tetragonal ScZrCoZn (space group P4mm); hybrid DFT (HSE06); net spin moment 0.24 μB per atom
orthorhombic WMoNiB2 (space group Imm2); DFT (r2SCAN); unscreened Drude plasma energy 3.29 eV; lowest bare plasma energy over all polarisations 3.18 eV; total solar absorptance of an opaque surface 43 %; luminous transmittance of a 10 nm thick film 19 %; width of the photon-energy range with hyperbolic dispersion 0.00 eV; average interband ε₂ between 800 and 2500 nm 44
AcMoO3 (space group Imma); r2SCAN+U; net spin moment 0.00 μB per atom
tetragonal Ni9GeAs2 (space group P4/mmm); DFT (r2SCAN); unscreened Drude plasma energy 3.16 eV; lowest bare plasma energy over all polarisations 2.73 eV; lowest plasmon energy 18.54 eV; plasmonic quality factor −ε_1/ε_2 at 633 nm 0.59; total solar absorptance of an opaque surface 37 %; luminous transmittance of a 10 nm thick film 22 %
LaMg2Sn (space group P4/mmm); DFT (r2SCAN); Fermi-level DOS projected onto La 5d orbitals (per eV per La atom) 0.87; Fermi-level DOS projected onto La 4f orbitals (per eV per La atom) 0.079; Fermi-level DOS projected onto Sn 5s orbitals (per eV per Sn atom) 0.014; Fermi-level DOS projected onto Sn 5p orbitals (per eV per Sn atom) 0.22
C22H22O4 (space group P-1); r2SCAN+rVV10; C 2p electron count per atom (filled states) 2.8; DOS-weighted average of E − E_VBM over occupied C 2p states -4.62 eV; H 1s electron count per atom (filled states) 0.7; DOS-weighted average of E − E_VBM over occupied H 1s states -5.32 eV; O 2p electron count per atom (filled states) 4.4; DOS-weighted average of E − E_VBM over occupied O 2p states -3.97 eV
triclinic C11H7ClFN3O (space group P-1); r2SCAN+rVV10; effective mass of electrons at an angle of 6° to the crystallographic b axis 4.7 m0; m_n* at 6° to the bc-plane normal 13 m0
LiCa2CuN2 (space group P42/mnm); DFT (r2SCAN); energy above the convex hull 0.0 meV atom⁻¹; cohesion energy 3.96 eV atom⁻¹; density 3.25 g/cm³
HfCo7 (space group P-6m2); DFT-PBEsol; B_0 212 GPa
rhombohedral Ag5Pb (space group R32); DFT-PBEsol; B_0 98 GPa
monoclinic TaRh2Pt4 (space group C2/m); DFT (r2SCAN); mean Bader charge on tantalum atoms 1.75 e; mean Bader charge on rhodium atoms -0.19 e; mean Bader charge on platinum atoms -0.34 e
rhombohedral NaTaN2 (space group R-3m); DFT (r2SCAN); cohesive energy with SOC 5.65 eV atom⁻¹
hexagonal HfZn3 (space group P6_3/mmc); DFT (r2SCAN); average volume per atom 15.6 Å³/atom
HgTe (space group P3221); r2SCAN+rVV10; bulk modulus (K) 26.4 GPa; vs experiment: HgTe (zincblende, F-43m): bulk modulus 43 GPa
monoclinic KSc3Te5 (space group C2/m); r2SCAN+rVV10; average volume per atom 31.8 Å³/atom
MgCd4Se5 (space group R3m), -1.2% biaxial strain in the (0001) plane; hybrid DFT (HSE06); min. optical phonon freq. at Γ (imag. as negative) 25.39 cm⁻¹